Task: estimate the r²SCAN+D4 result for grossite CaAl4O7.
Answer: unit cell volume (Z = 4) 591.5 Å³ and volume per atom 12.32 Å³

Task: estimate the PET-OMAD-S (machine-learned potential) result for the indium aluminum phosphide InAl2P3 in No. 44.
Answer: cell volume 263.3 Å³ and number of atoms in the cell 12

Task: estimate the PBEsol result for KHI2 in No. 140.
Answer: volume of the unit cell 534.2 Å³, number of atoms in the cell 16 and volume per atom 33.39 Å³

Task: estimate the PBEsol result for the copper thallium gallium selenide Cu2TlGaSe4 in No. 121.
Answer: cell volume V 371.6 Å³ and number of atoms in the cell 16

Q: What does r2SCAN give for Sr3Ti4Si16N28 in P-43m?
A: The unit cell volume (Z = 1) is 552.3 Å³.

Task: estimate the r2SCAN result for Y2Ni7Pt48Zn7 intermetallic in No. 225.
Answer: volume of the conventional unit cell 3820 Å³, number of formula units Z 4 and volume per atom 14.92 Å³

Q: What does HSE03 give for the scandium aluminum gallium oxide Sc6AlGaO2 in No. 69?
A: The unit cell volume is 681.4 Å³ and the number of atoms in the cell is 40.

Task: estimate the PET-OMat-S (machine-learned potential) result for the hafnium titanium silicide HfTiSi2 in No. 11.
Answer: volume of the conventional unit cell 129.0 Å³ and number of formula units Z 2

Task: estimate the PET-OMAD-S (machine-learned potential) result for Y2PdInPb4 intermetallic in No. 123.
Answer: conventional cell volume 197.6 Å³, number of formula units Z 1 and volume per atom 24.70 Å³

Q: What does r2SCAN give for Li2AgSiF8 in No. 65?
A: The conventional cell volume is 261.6 Å³ and the number of atoms in the cell is 24.

Q: What does SevenNet-l3i5 (machine-learned potential) give for Ag2SbOF5 in No. 44?
A: The unit-cell volume (Z = 2) is 358.1 Å³.

Q: What does HSE12s give for CoCuGa2 intermetallic in No. 119?
A: The conventional cell volume is 99.72 Å³ and the number of atoms in the cell is 8.

Task: estimate the PET-OMat-S (machine-learned potential) result for Pd7AuAl8 intermetallic in No. 8.
Answer: volume of the conventional unit cell 508.4 Å³ and number of atoms in the cell 32

Q: What does r²SCAN+rVV10 give for the rubidium zinc chloride RbZnCl3 in No. 36?
A: The unit cell volume is 547.8 Å³, the number of atoms in the cell is 20 and the volume per atom is 27.39 Å³.

Q: What does PBE+D3(BJ) give for the titanium tin sulfide Ti3SnS8 in No. 164?
A: The conventional cell volume is 231.4 Å³ and the number of atoms in the cell is 12.

Q: What does LDA give for InGaMgO4 in R3m?
A: The volume of the conventional unit cell (hexagonal axes) is 238.4 Å³ and the number of atoms in the cell is 21.